First-principles data

monoclinic Ag2InGa2 (C2/m) by r2SCAN meta-GGA → field gradient Vzz (Ga) 4.06 ×10²¹ V/m², field gradient's asymmetry (Ga) 0.60, quadrupole coupling size (Ga) 16.8 MHz, highest NQR line (Ga) 8.89 MHz
tetragonal Rb5PtO2Se (P4/mmm) by r2SCAN+rVV10 → field gradient Vzz (O) -8.40 ×10²¹ V/m², field gradient's asymmetry (O) 0.09, quadrupole coupling size (O) 5.20 MHz, highest NQR line (O) 1.56 MHz, field gradient Vzz (Se) 0.177 ×10²¹ V/m², field gradient's asymmetry (Se) 0.26
tetragonal SrRhAl6 (P4/mmm) by r2SCAN meta-GGA → field gradient Vzz (Sr) 4.45 ×10²¹ V/m², field gradient's asymmetry (Sr) 0.00, quadrupole coupling size (Sr) 32.8 MHz, highest NQR line (Sr) 5.47 MHz, field gradient Vzz (Rh) 1.75 ×10²¹ V/m², field gradient's asymmetry (Rh) 0.00
monoclinic KLiZnO2 (C2/m) by r2SCAN meta-GGA → field gradient Vzz (K) -1.82 ×10²¹ V/m², field gradient's asymmetry (K) 0.24, quadrupole coupling size (K) 2.65 MHz, highest NQR line (K) 1.34 MHz, field gradient Vzz (Li) -0.094 ×10²¹ V/m², field gradient's asymmetry (Li) 0.85
orthorhombic Sr3Mn2Sn7 (Cmmm) by r2SCAN meta-GGA → field gradient Vzz (Mn) 0.80 ×10²¹ V/m², field gradient's asymmetry (Mn) 0.59, quadrupole coupling size (Mn) 6.41 MHz, highest NQR line (Mn) 1.82 MHz
orthorhombic TlZnVF6 (Imma) by r2SCAN+U → field gradient Vzz (Tl) -7.39 ×10²¹ V/m², field gradient's asymmetry (Tl) 0.20, field gradient Vzz (Zn) -3.18 ×10²¹ V/m², field gradient's asymmetry (Zn) 0.56, quadrupole coupling size (Zn) 9.39 MHz, highest NQR line (Zn) 2.67 MHz
BiIn3Te2 (I4/mmm) by r2SCAN+rVV10 → field gradient Vzz (Bi) 13.8 ×10²¹ V/m², field gradient's asymmetry (Bi) 0.00, quadrupole coupling size (Bi) 141 MHz, highest NQR line (Bi) 23.5 MHz
orthorhombic La3ScTe4 (Cmmm) by r2SCAN+rVV10 → field gradient Vzz (Sc) -0.12 ×10²¹ V/m², field gradient's asymmetry (Sc) 0.16, quadrupole coupling size (Sc) 0.629 MHz, highest NQR line (Sc) 0.134 MHz
C4H12N18O4Zn (P21/c) by r2SCAN+rVV10 → field gradient Vzz (Zn) -4.89 ×10²¹ V/m², field gradient's asymmetry (Zn) 0.77, quadrupole coupling size (Zn) 14.4 MHz, highest NQR line (Zn) 3.97 MHz
tetragonal SrTaNbIr2 (I-4m2) by r2SCAN meta-GGA → field gradient Vzz (Sr) 3.45 ×10²¹ V/m², field gradient's asymmetry (Sr) 0.00, quadrupole coupling size (Sr) 25.4 MHz, highest NQR line (Sr) 4.24 MHz, field gradient Vzz (Ta) 27.4 ×10²¹ V/m², field gradient's asymmetry (Ta) 0.00
monoclinic Sr2AgFe2N3 (C2/c) by r2SCAN meta-GGA → field gradient Vzz (Ag) -20.3 ×10²¹ V/m², field gradient's asymmetry (Ag) 0.09, field gradient Vzz (Sr) -5.09 ×10²¹ V/m², field gradient's asymmetry (Sr) 0.68, quadrupole coupling size (Sr) 37.5 MHz, highest NQR line (Sr) 6.01 MHz
orthorhombic Sr4BiSbO (Cmcm) by r2SCAN+rVV10 → field gradient Vzz (Bi) -7.01 ×10²¹ V/m², field gradient's asymmetry (Bi) 0.65, quadrupole coupling size (Bi) 71.5 MHz, highest NQR line (Bi) 11.5 MHz, field gradient Vzz (Sb) -3.86 ×10²¹ V/m², field gradient's asymmetry (Sb) 0.57
hexagonal Ti4ZnInC2 (P-6m2) by r2SCAN meta-GGA → field gradient Vzz (Zn) -11.2 ×10²¹ V/m², field gradient's asymmetry (Zn) 0.00, quadrupole coupling size (Zn) 33.1 MHz, highest NQR line (Zn) 9.92 MHz, field gradient Vzz (In) -23.2 ×10²¹ V/m², field gradient's asymmetry (In) 0.00
orthorhombic ZnNpO4 (Cmmm) by r2SCAN+U → field gradient Vzz (Zn) -8.12 ×10²¹ V/m², field gradient's asymmetry (Zn) 0.32, quadrupole coupling size (Zn) 24.0 MHz, highest NQR line (Zn) 7.05 MHz
tetragonal CaY2Sn2 (P4/mbm) by r2SCAN meta-GGA → field gradient Vzz (Sn) 17.5 ×10²¹ V/m², field gradient's asymmetry (Sn) 0.00
La3IrAl3Ge2 (P-62m) by r2SCAN meta-GGA → field gradient Vzz (La) -3.92 ×10²¹ V/m², quadrupole coupling size (La) 19.5 MHz, highest NQR line (La) 4.17 MHz, field gradient Vzz (Al) -3.14 ×10²¹ V/m², field gradient's asymmetry (Al) 0.23
rhombohedral K3La3CeSe8 (R-3m) by r2SCAN+rVV10 → field gradient Vzz (K) -1.01 ×10²¹ V/m², field gradient's asymmetry (K) 0.08, quadrupole coupling size (K) 1.47 MHz, highest NQR line (K) 0.736 MHz, field gradient Vzz (La) 5.49 ×10²¹ V/m², field gradient's asymmetry (La) 0.31
monoclinic Ag2Au3Ga2 (C2/m) by r2SCAN meta-GGA → field gradient Vzz (Ag) 2.93 ×10²¹ V/m², field gradient's asymmetry (Ag) 0.24, field gradient Vzz (Ga) -5.32 ×10²¹ V/m², field gradient's asymmetry (Ga) 0.46, quadrupole coupling size (Ga) 22.0 MHz, highest NQR line (Ga) 11.4 MHz
tetragonal K2CuBr5 (I4mm) by r2SCAN+rVV10 → field gradient Vzz (K) 0.164 ×10²¹ V/m², field gradient's asymmetry (K) 0.73, quadrupole coupling size (K) 0.238 MHz, highest NQR line (K) 0.129 MHz, field gradient Vzz (Cu) -13.0 ×10²¹ V/m², field gradient's asymmetry (Cu) 0.00
orthorhombic NiTeSe (Pmn2_1) by r2SCAN meta-GGA → field gradient Vzz (Ni) 1.69 ×10²¹ V/m², field gradient's asymmetry (Ni) 0.69, quadrupole coupling size (Ni) 6.60 MHz, highest NQR line (Ni) 3.55 MHz, field gradient Vzz (Te) 56.0 ×10²¹ V/m², field gradient's asymmetry (Te) 0.23
orthorhombic Ba2Zn3Sn (Fmmm) by r2SCAN meta-GGA → field gradient Vzz (Sn) -6.65 ×10²¹ V/m², field gradient's asymmetry (Sn) 0.17
orthorhombic FrLa2CuS4 (Cmcm) by r2SCAN+rVV10 → field gradient Vzz (Fr) -13.2 ×10²¹ V/m², field gradient's asymmetry (Fr) 0.83, field gradient Vzz (La) 1.73 ×10²¹ V/m², field gradient's asymmetry (La) 0.10, quadrupole coupling size (La) 8.63 MHz, highest NQR line (La) 1.85 MHz
monoclinic KHg(BC3N3)(CN) (P2_1/c) by r2SCAN meta-GGA → field gradient Vzz (K) 2.12 ×10²¹ V/m², field gradient's asymmetry (K) 0.57, quadrupole coupling size (K) 3.10 MHz, highest NQR line (K) 1.63 MHz
orthorhombic Ce2O(AsO4)2 (Cmce) by r2SCAN meta-GGA → field gradient Vzz (Ce) -10.7 ×10²¹ V/m², field gradient's asymmetry (Ce) 0.25, field gradient Vzz (As) 4.50 ×10²¹ V/m², field gradient's asymmetry (As) 0.42, quadrupole coupling size (As) 33.9 MHz, highest NQR line (As) 17.4 MHz